Calculated properties

Q: What does r2SCAN give for BaIr4Si4 [I4/m]?
A: The average Bader volume of Ba is 25.1 Å^3, the average Bader volume of Ir is 23.9 Å^3 and the average Bader volume of Si is 9.5 Å^3.

Task: estimate the r2SCAN result for europium(II) molybdate [I41/a].
Answer: average Bader volume of Eu 16.5 Å^3, average Bader volume of Mo 10.2 Å^3 and average Bader volume of O 14.1 Å^3

Task: estimate the r2SCAN result for FePd6Bi [Fm-3m].
Answer: average Bader volume of Fe 12.0 Å^3, average Bader volume of Pd 16.2 Å^3 and average Bader volume of Bi 17.1 Å^3

Task: estimate the r2SCAN result for Zr2FePd9 [P4/mmm].
Answer: average Bader volume of Zr 12.3 Å^3, average Bader volume of Fe 11.3 Å^3 and average Bader volume of Pd 16.6 Å^3

Q: What does r2SCAN+rVV10 give for Cs2CaHgSb2 [Ibam]?
A: The average Bader volume of Cs is 42.4 Å^3, the average Bader volume of Ca is 16.2 Å^3, the average Bader volume of Hg is 29.5 Å^3 and the average Bader volume of Sb is 51.1 Å^3.

Task: estimate the r2SCAN result for Ca2Ge3 [Cmcm].
Answer: average Bader volume of Ca 15.1 Å^3 and average Bader volume of Ge 30.1 Å^3

Q: What does r2SCAN give for VMnFe2 [P4/mmm]?
A: The average Bader volume of V is 10.4 Å^3, the average Bader volume of Mn is 11.8 Å^3 and the average Bader volume of Fe is 13.3 Å^3.

Q: What does r2SCAN+rVV10 give for Ta4MoSe9S [R3m]?
A: The average Bader volume of Ta is 13.6 Å^3, the average Bader volume of Mo is 14.4 Å^3, the average Bader volume of Se is 25.8 Å^3 and the average Bader volume of S is 24.1 Å^3.

Task: estimate the r2SCAN result for Cs4NaHf3H2F19 [P21/m].
Answer: average Bader volume of Cs 36.0 Å^3, average Bader volume of Na 7.8 Å^3, average Bader volume of Hf 9.4 Å^3, average Bader volume of H 0.9 Å^3 and average Bader volume of F 15.9 Å^3

Q: What does r2SCAN give for CaRu4B4 [P42/nmc]?
A: The average Bader volume of Ca is 11.4 Å^3, the average Bader volume of Ru is 14.9 Å^3 and the average Bader volume of B is 8.2 Å^3.

Task: estimate the r2SCAN result for BaCa2LaRh [P4/mmm].
Answer: average Bader volume of Ba 44.0 Å^3, average Bader volume of Ca 21.2 Å^3, average Bader volume of La 40.9 Å^3 and average Bader volume of Rh 57.0 Å^3

Q: What does r2SCAN give for BaPdAg2 [Cmcm]?
A: The average Bader volume of Ba is 27.8 Å^3, the average Bader volume of Pd is 21.9 Å^3 and the average Bader volume of Ag is 24.9 Å^3.